Simulation summary

Q: What does GFN1-xTB (tight binding) give for GaAl4P5 (space group I-4m2, #119)?
A: The unit cell volume (20 atoms) is 432.7 Å³.

Task: estimate the MACE-MPA-0+D3(BJ) (machine-learned potential) result for ferroelectric orthorhombic zirconium oxide.
Answer: unit cell volume 139.4 Å³ and number of atoms in the cell 12

Q: What does PBEsol give for Al3PSb2 (space group P3m1, #156)?
A: The volume of the unit cell (Z = 1) is 156.4 Å³ and the volume per atom is 26.07 Å³.

Q: What does PBE give for CaMg2 (space group P6/mmm)?
A: The unit cell volume is 86.94 Å³ and the number of formula units Z is 1.

Task: estimate the HSE06+D3 result for CrI2 (chromium diiodide) (space group Cmc21, #36).
Answer: volume of the unit cell (12 atoms) 417.7 Å³ and volume per atom 34.81 Å³

Q: What does SCAN+rVV10 give for In2N (space group R-3m, #166)?
A: The unit cell volume (hexagonal axes) is 307.0 Å³, the number of formula units Z is 6 and the volume per atom is 17.05 Å³.

Q: What does r2SCAN give for KAuBa2Sb2 (space group P-6m2)?
A: The cell volume V (12 atoms) is 432.2 Å³ and the volume per atom is 36.02 Å³.

Q: What does PBE give for FeNi2Nb4As8 (space group P-4m2, #115)?
A: The volume of the conventional unit cell is 244.5 Å³ and the number of atoms in the cell is 15.

Q: What does rigid-ion Morse (force field) give for ZnNi3O4 (space group Pm-3m, #221) (remark: not the ground state)?
A: The unit-cell volume is 73.27 Å³ and the number of formula units Z is 1.

Q: What does PET-MAD-S 1.6 (machine-learned potential) give for Sr2ZrTiO6 (space group P4mm, #99)?
A: The cell volume V is 132.2 Å³ and the number of atoms in the cell is 10.

Q: What does rev-vdW-DF2 give for BaAs2Cl8 (space group C2/m, #12)?
A: The volume of the conventional unit cell is 607.6 Å³, the number of formula units Z is 2 and the volume per atom is 27.62 Å³.

Q: What does r2SCAN+rVV10+SOC give for HfTa3P4 (space group Pm-3m, #221)?
A: The conventional cell volume is 130.6 Å³ and the number of formula units Z is 1.

Task: estimate the PET-OMat-S (machine-learned potential) result for Sr2N (strontium subnitride) (space group R-3m, #166).
Answer: unit cell volume (hexagonal axes) 270.1 Å³ and number of atoms in the cell 9

Task: estimate the r2SCAN+rVV10 result for TlGeON (space group Pca21, #29).
Answer: cell volume 260.0 Å³ and number of atoms in the cell 16

Task: estimate the r2SCAN result for KCuTiS3 (space group Cmcm).
Answer: unit cell volume 482.2 Å³ and number of atoms in the cell 24

Q: What does LDA give for BiSeBr (space group Pnma)?
A: The unit-cell volume (Z = 4) is 340.3 Å³ and the volume per atom is 28.36 Å³.

Task: estimate the PBEsol result for Hf4TiN5 (space group R-3m, #166).
Answer: volume of the unit cell (hexagonal axes) 329.6 Å³ and number of atoms in the cell 30

Q: What does r2SCAN+U give for LiCrTiO4 (lithium chromium titanate) (space group P4122, #91)?
A: The unit-cell volume (Z = 4) is 287.8 Å³ and the volume per atom is 10.28 Å³.

Q: What does r2SCAN give for cubic magnesium metasilicate perovskite?
A: The unit cell volume is 42.72 Å³, the number of atoms in the cell is 5 and the volume per atom is 8.544 Å³.

Q: What does LDA give for Sc2GeTe4 (space group R-3m, #166)?
A: The volume of the conventional unit cell (hexagonal axes, Z = 3) is 600.8 Å³.

Q: What does r2SCAN give for Ge7STe6 (space group R-3m, #166)?
A: The unit cell volume (hexagonal axes, Z = 3) is 1073 Å³ and the volume per atom is 25.54 Å³.

Q: What does r2SCAN give for Rb2YH5 (space group I4mm, #107) (remark: doubtful: it relaxed to a cell whose proportions differ from the given one's by over 8%)?
A: The conventional cell volume is 464.2 Å³ and the number of atoms in the cell is 16.

Task: estimate the MACE-MPA-0 (machine-learned potential) result for Mn4Rh4CuIr3Si4 (space group P-43m, #215).
Answer: cell volume V 213.5 Å³ and number of atoms in the cell 16

Q: What does r2SCAN give for Zr2Au (space group C2/m, #12)?
A: The cell volume is 252.5 Å³ and the number of atoms in the cell is 12.

Q: What does PBEsol give for LaPt2Ga2 (space group P4/nmm, #129)?
A: The cell volume V (10 atoms) is 191.0 Å³ and the volume per atom is 19.10 Å³.

Task: estimate the BLYP result for YAu2Zn3 (space group P6/mmm).
Answer: unit cell volume 113.1 Å³ and number of atoms in the cell 6

Task: estimate the r2SCAN result for AlAsO3 (aluminum arsenite) (space group Pnma, #62).
Answer: unit cell volume 196.8 Å³ and number of formula units Z 4

Task: estimate the PBEsol result for Fe2Ir (space group Cmcm, #63) (remark: not the ground state).
Answer: cell volume 136.2 Å³ and number of formula units Z 4

Task: estimate the PBEsol result for H6NiO3F3 (space group R3m, #160) (remark: doubtful).
Answer: cell volume V (hexagonal axes, 39 atoms) 317.0 Å³

Task: estimate the PBEsol result for perovskite potassium tantalum oxide.
Answer: cell volume (Z = 1) 63.30 Å³

Task: estimate the HSE06 result for AgZnPS4 (space group I-4, #82).
Answer: volume of the conventional unit cell (14 atoms) 316.8 Å³

Q: What does MACE-MPA-0 (machine-learned potential) give for Lu6As2PSb3 (space group C2/m, #12)?
A: The unit cell volume (24 atoms) is 603.1 Å³ and the volume per atom is 25.13 Å³.